PdAu3Ga6 [#156] by DFT-PBEsol → unit cell volume (10 atoms) 182.4 Å³
AlVO3 [#148] by DFT-r2SCAN → cell volume (hexagonal axes, Z = 6) 278.1 Å³
Al5N3As2 [#119] by DFT-PBEsol → unit cell volume 288.0 Å³, number of atoms in the cell 20, volume per atom 14.40 Å³
TiPt2NiSi4 [Pm] by DFT-PBE → unit cell volume (8 atoms) 118.8 Å³
TiPt3Au2 [Cmmm] by DFT-r2SCAN → conventional cell volume 190.3 Å³, number of formula units Z 2, volume per atom 15.86 Å³
NiPtCl6 [#146] by r²SCAN+rVV10 → unit cell volume (hexagonal axes, Z = 3) 531.1 Å³
NaHf4SiSb2 [#140] by DFT-r2SCAN → unit cell volume 652.2 Å³, number of atoms in the cell 32
Ba3ZnTe2S3 [#176] by r²SCAN+rVV10 → unit-cell volume 548.8 Å³, number of atoms in the cell 18